crystal  space group  method  magnetic moment [μB/formula unit]
Li2Nb3B4O3  P-3m1  DFT-PBE  0.25